AsAuRb$_{2}$S$_{4}$ (P2$_{1}$/m); r2SCAN+rVV10; unit cell volume (16 atoms) 449.3 Å³
S$_{3}$W (Pm$\bar{3}$m); GGA-PBEsol; unit cell volume 99.87 Å³; number of atoms in the cell 4
GeSiP2O (Cc); GGA-PBEsol; unit cell volume 371.8 Å³; number of formula units Z 4
F$_{6}$MoNa (Fm$\bar{3}$m); r²SCAN; unit cell volume (32 atoms) 574.7 Å³; volume per atom 17.96 Å³
CuLaYZn (P4mm); r²SCAN; unit cell volume (4 atoms) 93.61 Å³; volume per atom 23.40 Å³
MnSe (Pm$\bar{3}$m); GGA-PBE; unit cell volume (Z = 1) 34.10 Å³; volume per atom 17.05 Å³
CoLuNi$_{4}$Pb (Pnma); GGA-PBE; unit cell volume (Z = 4) 406.0 Å³
CoNi$_{2}$O$_{6}$Te (R3); PET-OMat-S (machine-learned potential); unit cell volume (hexagonal axes, Z = 3) 325.7 Å³
Ga4AlP2Sb3 (P1); GGA-PBE; unit cell volume 259.6 Å³; number of formula units Z 1; volume per atom 25.96 Å³
wurtzite MgTe; PBE+D3(BJ); unit cell volume 131.8 Å³; number of atoms in the cell 4
1T-SiTe$_{2}$ (P$\bar{3}$m1); rVV10; unit cell volume 86.14 Å³; number of atoms in the cell 3
Cu$_{2}$SSeSiTe$_{2}$Zn (Cm); MACE-MPA-0 (machine-learned potential); unit cell volume 379.2 Å³; number of atoms in the cell 16